First-principles data

HoNdGeCl2 [P3m1] / HSE06 (remark: 4f levels left out) / calculated band gap 0.4 eV
Cu2NiFe [P4mm] / PET-OMat-S (machine-learned potential) / volume 12 Å³/atom
Si4CSn2Ge [P1], Cm chemical order, 100% hetero-pairs / PET-OMAD-S (machine-learned potential) / volume 20 Å³/atom
Tl3K2CsI6 [C2/m] / r2SCAN+rVV10 / quadrupole coupling size (K) 0.560 MHz / highest NQR line (K) 0.280 MHz
Ti2MnF9 [P-3m1] / PBEsol+SOC / density of states within about 0.4 eV of the Fermi level 0.431 states/eV per atom / largest spin moment on one atom 4.514 μB / largest orbital moment on one atom, in size 0.024 μB
PbAl2Se4O12 [P1] / r2SCAN shifted to the HSE06 gap / refractive index at long wavelengths 1.91 / electronic permittivity 3.64 / refractive index at 589 nm 1.94 / birefringence at long wavelengths 0.119 / birefringence at 589 nm 0.129 / Abbe number 36
β-AlGaO3, point defect Mg_Al, growth conditions most conducive to defect formation / r2SCAN with HSE06 band edges (remark: further charges may be stable) / formation energy with Fermi level in mid gap 0.67 eV
Rh2NiCa2 [Immm] / r2SCAN / plasma frequency 4.56 eV / rms Fermi velocity 5.44 ×10⁵ m/s / resistivity times mean free path 14.4 ×10⁻¹⁶ Ω m² / lowest plasma frequency 1.51 eV / highest plasma frequency 6.47 eV / resistivity times mean free path along best axis 7.18 ×10⁻¹⁶ Ω m²